DFT results

amorphous Zr71Au19Cu10 by r2SCAN (remark: a learned potential made the glass; this method failed its lab check) → thermal conductivity κ at 100 K 1.82 W m⁻¹ K⁻¹, thermal conductivity κ at 150 K 2.58 W m⁻¹ K⁻¹, thermal conductivity κ at 200 K 3.32 W m⁻¹ K⁻¹, thermal conductivity κ at 250 K 4.05 W m⁻¹ K⁻¹, thermal conductivity κ at 400 K 6.26 W m⁻¹ K⁻¹, thermal conductivity κ at 500 K 7.76 W m⁻¹ K⁻¹
Y3BiSb2 [P-3m1] by r2SCAN+rVV10 → average atomic basin volume of yttrium from Bader analysis 17.0 Å³, average atomic basin volume of bismuth from Bader analysis 43.9 Å³, average atomic basin volume of antimony from Bader analysis 42.7 Å³